DFT results

At the r²SCAN level, K2CrPN4 [I-4, no. 82] shows an energy above hull of 31 meV/atom, a cohesive energy of 4.07 eV/atom, a states at Fermi level of 0.07 per eV per atom, an unenhanced Sommerfeld coefficient of 1.44 mJ/(mol K²) and a density of 3.17 g/cm³.
At the r²SCAN+U level, Mn6VO12 [R-3, no. 148] shows an energy above hull of 92 meV/atom, a states at Fermi level of 0.30 per eV per atom, an unenhanced Sommerfeld coefficient of 13.3 mJ/(mol K²) and a density of 5.06 g/cm³.
At the r²SCAN level, Ba2Pd7Al12 [P-6] shows an energy above hull of 48 meV/atom, a cohesive energy of 4.30 eV/atom, a states at Fermi level of 0.44 per eV per atom, an unenhanced Sommerfeld coefficient of 21.8 mJ/(mol K²) and a density of 5.94 g/cm³.
At the r²SCAN+rVV10 level, Cs2SbBr5Cl [I4mm] shows an energy above hull of 2 meV/atom, a cohesive energy of 2.84 eV/atom, a states at Fermi level of 0.40 per eV per atom, an unenhanced Sommerfeld coefficient of 8.46 mJ/(mol K²), a density of 4.44 g/cm³ and a formation energy with spin-orbit coupling of -1.382 eV/atom.